Computed values

formula & space group & functional & result \\
\hline
BaSr2Ga2 & Cmc21, no. 36 & r2SCAN+rVV10 & field gradient's asymmetry (Ba) 0.11 \\
Au2InAlSe4 & I-4 & r2SCAN+rVV10 & field gradient's asymmetry (Se) 0.94 \\
Ca2InAl & P4/mmm & r²SCAN & field gradient's asymmetry (Al) 0.00; quadrupole coupling size (Al) 0.172 MHz; highest NQR line (Al) 0.052 MHz \\
CaLa12Ni6 & Im-3, no. 204 & r²SCAN & field gradient's asymmetry (Ni) 0.36; quadrupole coupling size (Ni) 26.5 MHz; highest NQR line (Ni) 13.5 MHz \\
CeHgBr6 & P-31m, no. 162 & r2SCAN+rVV10 & field gradient's asymmetry (Ce) 0.01; field gradient Vzz (Br) 18.5 ×10²¹ V/m²; field gradient's asymmetry (Br) 0.81; quadrupole coupling size (Br) 138 MHz; highest NQR line (Br) 76.0 MHz \\
Mo2CoPt8 & C2/m, no. 12 & r²SCAN & field gradient's asymmetry (Mo) 0.31; field gradient Vzz (Co) 5.34 ×10²¹ V/m²; field gradient's asymmetry (Co) 0.35 \\
HfZr2Pt2 & P4/mbm & r²SCAN & field gradient's asymmetry (Hf) 0.00; field gradient Vzz (Zr) 5.21 ×10²¹ V/m²; field gradient's asymmetry (Zr) 0.83 \\
HfOs2 & P63/mmc & r²SCAN & field gradient's asymmetry (Hf) 0.00 \\
YScTeS & R3m & r²SCAN & field gradient's asymmetry (Te) 0.00; field gradient Vzz (S) -1.72 ×10²¹ V/m²; field gradient's asymmetry (S) 0.00; quadrupole coupling size (S) 2.89 MHz; highest NQR line (S) 1.44 MHz \\
SrPd4Si12 & Im-3 & r²SCAN & field gradient's asymmetry (Si) 0.53 \\
CsLiMnTe2 & I-4m2, no. 119 & r2SCAN+rVV10 & field gradient's asymmetry (Mn) 0.00; quadrupole coupling size (Mn) 10.2 MHz; highest NQR line (Mn) 3.05 MHz; field gradient Vzz (Te) 10.7 ×10²¹ V/m²; field gradient's asymmetry (Te) 0.77 \\
KLi2SbCl6 & R-3, no. 148 & r2SCAN+rVV10 & field gradient's asymmetry (Sb) 0.00; quadrupole coupling size (Sb) 12.8 MHz; highest NQR line (Sb) 3.84 MHz; field gradient Vzz (Cl) 8.83 ×10²¹ V/m²; field gradient's asymmetry (Cl) 0.12; quadrupole coupling size (Cl) 17.4 MHz \\